Computed values

SrAl2SnO6 (Imm2)
functional: rigid-ion Morse (force field)
volume of the unit cell (Z = 2): 210.9 Å³
volume per atom: 10.55 Å³

SiGe (P3m1, #156)
functional: revPBE
volume of the unit cell: 179.6 Å³
number of formula units Z: 4

tetragonal tungsten(VI) oxide (P4/ncc, #130)
functional: r2SCAN+rVV10
volume of the unit cell: 212.7 Å³
number of atoms in the cell: 16

CsZnAs (P4/nmm, #129)
functional: PET-OMAD-S (machine-learned potential)
volume of the unit cell: 164.1 Å³
number of formula units Z: 2
volume per atom: 27.36 Å³